Computed values

Compound & Symmetry & System & Functional & Remark & Result \\
\hline
hexagonal KAs$_4$O$_6$Br & P6/mmm & conduction electrons & r2SCAN with spin–orbit coupling & - & (PF/τ)_max (300 K, abs(S) ≥ 100 μV/K) 20 ×10¹⁰ W/(m K² s) \\
Co3InSnS2 & R-3m & electrons & r2SCAN with spin–orbit coupling & The undoped crystal's own electrons and holes change the coefficient by 10 μV/K or more up to 10¹⁹ per cm³ at 300 K, up to 10²⁰ at 600 K and up to 10²¹ at 900 K, and the second set's often at heavier doping and lower temperature too. Those values, of which some even have their sign reversed, hang on the gap, and on giving electrons and holes the same relaxation time. r2SCAN usually makes a gap too narrow. HSE06 gives these bands a gap of 0.62 eV & maximum PF/τ at 300 K 41 ×10¹⁰ W/(m K² s); maximum PF/τ at 600 K 63 ×10¹⁰ W/(m K² s); maximum PF/τ at 900 K 50 ×10¹⁰ W/(m K² s) \\
Ag2ZnSiTe4 & I-42m & electrons & HSE06 with spin–orbit coupling & - & (PF/τ)_max (300 K, abs(S) ≥ 100 μV/K) 4.4 ×10¹⁰ W/(m K² s); (PF/τ)_max (600 K, abs(S) ≥ 100 μV/K) 14 ×10¹⁰ W/(m K² s); (PF/τ)_max (900 K, abs(S) ≥ 100 μV/K) 29 ×10¹⁰ W/(m K² s) \\
orthorhombic CuBSeS & I2$_1$2$_1$2$_1$ & hole carriers & HSE06 with spin–orbit coupling & - & (PF/τ)_max (300 K, abs(S) ≥ 100 μV/K) 17 ×10¹⁰ W/(m K² s) \\
tetragonal MgGa$_2$SnN$_4$ & I$\bar{4}$2m & conduction electrons & HSE06 with spin–orbit coupling & - & maximum PF/τ at 300 K 1.7 ×10¹⁰ W/(m K² s); maximum PF/τ at 600 K 4.8 ×10¹⁰ W/(m K² s); maximum PF/τ at 900 K 8.6 ×10¹⁰ W/(m K² s) \\
Tl$_2$Pt$_2$O$_7$ pyrochlore & - & hole carriers & HSE06 with spin–orbit coupling & - & maximum PF/τ at 300 K 4.4 ×10¹⁰ W/(m K² s); maximum PF/τ at 600 K 12 ×10¹⁰ W/(m K² s); maximum PF/τ at 900 K 21 ×10¹⁰ W/(m K² s) \\
orthorhombic CaY$_2$F$_8$ & Fmm2 & hole carriers & HSE06 with spin–orbit coupling & The holes are so heavy that they may hop rather than move in bands, which the calculation assumes & maximum PF/τ at 300 K 5.3 ×10¹⁰ W/(m K² s); maximum PF/τ at 600 K 5.1 ×10¹⁰ W/(m K² s); maximum PF/τ at 900 K 6.1 ×10¹⁰ W/(m K² s) \\
tetragonal BaZn$_2$P$_2$ & I4/mmm & hole carriers & r2SCAN with spin–orbit coupling & The undoped crystal's own electrons and holes change the coefficient by 10 μV/K or more up to 10¹⁸ per cm³ at 300 K, up to 10¹⁹ at 600 K and up to 10²⁰ at 900 K, and the second set's often at heavier doping and lower temperature too. Those values, of which some even have their sign reversed, hang on the gap, and on giving electrons and holes the same relaxation time. r2SCAN usually makes a gap too narrow. HSE06 gives these bands a gap of 0.53 eV & (PF/τ)_max (300 K, abs(S) ≥ 100 μV/K) 3.3 ×10¹⁰ W/(m K² s) \\